| Compound | Symmetry | Functional | Rigidity modulus [GPa] | Young's modulus (Y) [GPa] | Negative ratio of transverse to axial strain | Theoretical density [g/cm3] | Modulus of hydrostatic compression [GPa] | Universal anisotropy index (5G_V/G_R + K_V/K_R − 6) |
|---|---|---|---|---|---|---|---|---|
| Y-Hf-Zn compound Y₅HfZn₆ | Immm | r2SCAN | 40.7 | 103 | 0.26 | 6.50 | 72.6 | 0.61 |